Computed values

compound & symmetry & case & functional & remark & result \\
\hline
Ag1 Cu2 Ge1 S4 & I$\bar{4}$2m, no. 121 & - & DFT-r2SCAN & - & field gradient Vzz (Ge) -1.20 ×10²¹ V/m²; field gradient's asymmetry (Ge) 0.00; quadrupole coupling size (Ge) 5.67 MHz; highest NQR line (Ge) 0.944 MHz; field gradient Vzz (S) 12.0 ×10²¹ V/m²; field gradient's asymmetry (S) 0.10 \\
RbNa2BO3 & Pmmn & electrons & HSE06 + SOC & - & Seebeck coefficient at 300 K (doping 1e+18 per cm³) -395 μV/K; Seebeck coefficient at 300 K (doping 1e+19 per cm³) -205 μV/K; Seebeck coefficient at 300 K (doping 1e+20 per cm³) -64 μV/K \\
PuCl4 & Cmmm & - & r2SCAN+rVV10 & - & effective density of valence states at 300 K 1.5e+20 per cm³; distance to the next valence band of its spin 0.23 eV; distance to the valence top of the other spin 0.62 eV \\
zuktamrurite (FeP$_{2}$) & - & carbon substitutional on phosphorus ($\mathrm{C_{P}}$) & r2SCAN with HSE06 band edges & further charges may be stable & transition level above valence band (+2/0) 0.77 eV; transition level below conduction band (+2/0) 0.80 eV; transition level above valence band (0/-1) 0.96 eV; transition level below conduction band (0/-1) 0.61 eV \\
Ca1 F6 In2 & C2/c, no. 15 & - & DFT-r2SCAN & - & volume 14.2 Å³ per atom \\
Ca1 La1 Sb4 & Cmmm, no. 65 & - & r2SCAN+rVV10 & - & electrons per atom (filled shells, La 5d) 2.0; electrons per atom (filled shells, La 4f) 0.2; band centre from the Fermi level (filled shells, La 4f) -1.26 eV; electrons per atom (filled shells, Sb 5s) 1.7; band centre from the Fermi level (filled shells, Sb 5s) -9.16 eV; electrons per atom (filled shells, Sb 5p) 3.6 \\
kotoite-type Mg$_{3}$(BO$_{3}$)$_{2}$ & - & boron-site vacancy ($\mathrm{V_{B}}$) & r2SCAN with HSE06 band edges & further charges may be stable & transition level above valence band (+2/+1) 0.30 eV; transition level below conduction band (+2/+1) 6.96 eV; transition level above valence band (+1/-1) 2.51 eV; transition level below conduction band (+1/-1) 4.76 eV; transition level above valence band (-1/-2) 3.49 eV; transition level below conduction band (-1/-2) 3.78 eV \\
Ag2 Ga1 Te3 & Cc, no. 9 & - & DFT-HSE06 & - & calculated band gap 0.00 eV \\
Nb1 Pt4 Zr1 & C2/m, no. 12 & - & DFT-r2SCAN & - & interband ε2 (0.5 eV) 16; interband ε2 (0.75 eV) 15; interband ε2 (1 eV) 18; interband ε2 (1.25 eV) 16; interband ε2 (1.5 eV) 14; interband ε2 (2 eV) 16 \\
Y2PdIn8 & P4/mmm & - & DFT-r2SCAN & - & electrons per atom (filled shells, Y 4d) 2.4; band centre from the Fermi level (filled shells, Y 4d) -2.35 eV; electrons per atom (filled shells, Pd 4d) 9.3; band centre from the Fermi level (filled shells, Pd 4d) -3.77 eV; electrons per atom (filled shells, In 5s) 1.1; band centre from the Fermi level (filled shells, In 5s) -5.74 eV \\
V2CoPtH & P4/mmm & - & DFT-r2SCAN & - & magnetisation 0.009 T; spin polarisation at Fermi level -3 % \\
Bi4 S5 Te1 & C2/m, no. 12 & hole carriers & HSE06 + SOC & - & Seebeck coefficient at 600 K (doping 1e+18 per cm³) -79 μV/K; Seebeck coefficient at 600 K (doping 1e+19 per cm³) 336 μV/K; Seebeck coefficient at 600 K (doping 1e+20 per cm³) 222 μV/K; Seebeck coefficient at 600 K (doping 1e+21 per cm³) 76 μV/K \\
Tl2GeF4 & Fmm2 & - & r2SCAN shifted to the HSE06 gap & - & onset of direct absorption at 1 per μm 3.92 eV; calculated onset above band gap 0.40 eV; onset of direct absorption at 10 per μm 4.41 eV; direct absorption at 589 nm 0.00 per μm; efficiency of an ideal solar cell 0.5 μm thick by direct absorption 0.1 % \\
Gd2 O12 S3 & R$\bar{3}$c, no. 167 & - & DFT-r2SCAN & - & formation energy -2.28 eV per atom \\
ScAlCl6 & - & sheet, +0.75% biaxial strain in its plane & DFT (LDA) & - & energy relative to the unstrained cell 0.600 meV/atom; mean in-plane stress, positive in tension 0.322 N/m \\
Bi1 Ga3 & P6$_{3}$/mmc, no. 194 & - & DFT-r2SCAN & - & band centre from the Fermi level (filled shells, Bi 6p) -2.79 eV \\
Be5Se2Te3 & I-4m2 & - & DFT-PBEsol & - & formation energy -0.50 eV per atom \\
Co2NiAl3 & C2/m & - & BEEF-vdW & - & lowest optical phonon at the zone centre (negative if imaginary) 157.2 cm⁻¹ \\
Mg4ZrSnO8 & P2/m & - & MACE-MPA-0 (machine-learned potential) & - & transverse speed of sound in a polycrystal 4.100 km/s; elastic Debye temperature 597.5 K \\
Ag12 Ca2 Ga5 & R$\bar{3}$m, no. 166 & - & DFT-r2SCAN & - & mean Bader charge (Ca) 1.47 e; mean Bader charge (Ag) -0.28 e; mean Bader charge (Ga) 0.08 e \\
PrZnSbO & P4/nmm & (101) surface, ending in Sb over ZnO & DFT-r2SCAN & 4f levels left out & calculated gap at face 0.06 eV \\
Bi2 Br9 Cs1 Rb2 & P$\bar{3}$m1, no. 164 & - & r2SCAN + SOC & - & valence spin splitting 0.00 meV; valence spin splitting coefficient α 0.00 eV Å; conduction spin splitting 0.00 meV; conduction spin splitting coefficient α 0.00 eV Å \\
orthorhombic InS & - & palladium substitutional on indium ($\mathrm{Pd_{In}}$), substituted fraction x = 1/16 & vdW-DF-cx & doubtful & net spin moment of the cell 0.092 μB; largest spin moment on one atom 0.031 μB \\
Al4 Gd3 N1 O11 Si1 & F222, no. 22 & - & DFT-HSE06 & - & calculated band gap 3.85 eV \\